Simulation summary

| Crystal | Space group | Case | Method | Remark | Result |
|---|---|---|---|---|---|
| CsAlSiO4 | Pna21 | electrons | r²SCAN + SOC | - | Seebeck coefficient at 300 K (doping 1e+18 per cm³) -386 μV/K; Seebeck coefficient at 300 K (doping 1e+19 per cm³) -197 μV/K; Seebeck coefficient at 300 K (doping 1e+20 per cm³) -60 μV/K |
| scheelite-type HfSiO4 | I41/a | holes | r²SCAN + SOC | - | Seebeck coefficient at 300 K (doping 1e+18 per cm³) 715 μV/K; Seebeck coefficient at 300 K (doping 1e+19 per cm³) 517 μV/K; Seebeck coefficient at 300 K (doping 1e+20 per cm³) 321 μV/K; Seebeck coefficient at 300 K (doping 1e+21 per cm³) 144 μV/K |
| wurtzite InN | P6₃mc, No. 186 | holes | HSE06 + SOC | - | Seebeck coefficient at 300 K (doping 1e+18 per cm³) 609 μV/K; Seebeck coefficient at 300 K (doping 1e+19 per cm³) 412 μV/K; Seebeck coefficient at 300 K (doping 1e+20 per cm³) 222 μV/K; Seebeck coefficient at 300 K (doping 1e+21 per cm³) 74 μV/K |
| Ba₃Zn₆Si₄TeO₂₀ | C2/m, No. 12 | electrons | r²SCAN + SOC | - | Seebeck coefficient at 300 K (doping 1e+18 per cm³) -388 μV/K; Seebeck coefficient at 300 K (doping 1e+19 per cm³) -199 μV/K; Seebeck coefficient at 300 K (doping 1e+20 per cm³) -62 μV/K |
| Pb₂Ti₃O₈ | C2/m, No. 12 | holes | r²SCAN + SOC | - | Seebeck coefficient at 300 K (doping 1e+18 per cm³) 464 μV/K; Seebeck coefficient at 300 K (doping 1e+19 per cm³) 269 μV/K; Seebeck coefficient at 300 K (doping 1e+20 per cm³) 104 μV/K; Seebeck coefficient at 300 K (doping 1e+21 per cm³) 27 μV/K |
| KSb₄F₁₃ | I4/m, No. 87 | holes | HSE06 + SOC | The holes are so heavy that they may hop rather than move in bands, which the calculation assumes | Seebeck coefficient at 300 K (doping 1e+18 per cm³) 713 μV/K; Seebeck coefficient at 300 K (doping 1e+19 per cm³) 515 μV/K; Seebeck coefficient at 300 K (doping 1e+20 per cm³) 317 μV/K; Seebeck coefficient at 300 K (doping 1e+21 per cm³) 125 μV/K |
| SrCl₂·2H₂O | C2/c, No. 15 | holes | HSE06 + SOC | - | Seebeck coefficient at 300 K (doping 1e+18 per cm³) 642 μV/K; Seebeck coefficient at 300 K (doping 1e+19 per cm³) 445 μV/K; Seebeck coefficient at 300 K (doping 1e+20 per cm³) 253 μV/K; Seebeck coefficient at 300 K (doping 1e+21 per cm³) 95 μV/K |
| SrThBr₆ | Pmma, No. 51 | holes | r²SCAN + SOC | - | Seebeck coefficient at 300 K (doping 1e+18 per cm³) 558 μV/K; Seebeck coefficient at 300 K (doping 1e+19 per cm³) 362 μV/K; Seebeck coefficient at 300 K (doping 1e+20 per cm³) 183 μV/K; Seebeck coefficient at 300 K (doping 1e+21 per cm³) 60 μV/K |
| YPtAs | P6₃/mmc, No. 194 | holes | r²SCAN + SOC | The undoped crystal's own electrons and holes change the coefficient by 10 μV/K or more up to 10²¹ per cm³ at 300 K, up to 10²¹ at 600 K and up to 10²¹ at 900 K, and the second set's often at heavier doping and lower temperature too. Those values, of which some even have their sign reversed, hang on the overlap, and on giving electrons and holes the same relaxation time. r2SCAN can close a real gap | Seebeck coefficient at 300 K (doping 1e+19 per cm³) -8 μV/K; Seebeck coefficient at 300 K (doping 1e+20 per cm³) -8 μV/K; Seebeck coefficient at 300 K (doping 1e+21 per cm³) -10 μV/K |
| Sc₄In₂O₉ | P3̄c1, No. 165 | electrons | HSE06 + SOC | - | Seebeck coefficient at 300 K (doping 1e+18 per cm³) -400 μV/K; Seebeck coefficient at 300 K (doping 1e+19 per cm³) -210 μV/K; Seebeck coefficient at 300 K (doping 1e+20 per cm³) -70 μV/K |
| CaAl2Te4 | P4/nbm | holes | HSE06 + SOC | - | Seebeck coefficient at 300 K (doping 1e+18 per cm³) 534 μV/K; Seebeck coefficient at 300 K (doping 1e+19 per cm³) 337 μV/K; Seebeck coefficient at 300 K (doping 1e+20 per cm³) 147 μV/K; Seebeck coefficient at 300 K (doping 1e+21 per cm³) 38 μV/K |
| PtGeSeS₂ | C2/m, No. 12 | holes | r²SCAN + SOC | The undoped crystal's own electrons and holes change the coefficient by 10 μV/K or more up to 10¹⁸ per cm³ at 900 K, and the second set's often at heavier doping and lower temperature too. Those values hang on the gap, and on giving electrons and holes the same relaxation time. r2SCAN usually makes a gap too narrow. HSE06 gives these bands a gap of 1.72 eV | Seebeck coefficient at 300 K (doping 1e+18 per cm³) 493 μV/K; Seebeck coefficient at 300 K (doping 1e+19 per cm³) 297 μV/K; Seebeck coefficient at 300 K (doping 1e+20 per cm³) 121 μV/K; Seebeck coefficient at 300 K (doping 1e+21 per cm³) 37 μV/K |
| Ge-I | - | holes | HSE06 + SOC | - | Seebeck coefficient at 300 K (doping 1e+18 per cm³) 390 μV/K; Seebeck coefficient at 300 K (doping 1e+19 per cm³) 211 μV/K; Seebeck coefficient at 300 K (doping 1e+20 per cm³) 82 μV/K |
| RbSc(SeO₃)₂ | P6₃mc, No. 186 | electrons | r²SCAN + SOC | - | Seebeck coefficient at 300 K (doping 1e+18 per cm³) -716 μV/K; Seebeck coefficient at 300 K (doping 1e+19 per cm³) -518 μV/K; Seebeck coefficient at 300 K (doping 1e+20 per cm³) -325 μV/K; Seebeck coefficient at 300 K (doping 1e+21 per cm³) -154 μV/K |
| rhombohedral LaGaO3 | R-3c | holes | HSE06 + SOC | - | Seebeck coefficient at 300 K (doping 1e+18 per cm³) 748 μV/K; Seebeck coefficient at 300 K (doping 1e+19 per cm³) 550 μV/K; Seebeck coefficient at 300 K (doping 1e+20 per cm³) 352 μV/K; Seebeck coefficient at 300 K (doping 1e+21 per cm³) 165 μV/K |
| Zr₃O₃N₂ | Cm, No. 8 | electrons | r²SCAN + SOC | - | Seebeck coefficient at 300 K (doping 1e+18 per cm³) -584 μV/K; Seebeck coefficient at 300 K (doping 1e+19 per cm³) -386 μV/K; Seebeck coefficient at 300 K (doping 1e+20 per cm³) -195 μV/K; Seebeck coefficient at 300 K (doping 1e+21 per cm³) -67 μV/K |